First-principles data

With r²SCAN+U, we obtain for tetragonal Fe2MnSb3O12 [I4_1md] a density ρ of 6.06 g/cm^3 and an energy above the convex hull of competing phases of 11 meV per atom.
With r²SCAN+U, we obtain for orthorhombic MoKF4 [Cmcm] a density ρ of 3.43 g/cm^3 and an energy above the convex hull of competing phases of -9 meV per atom.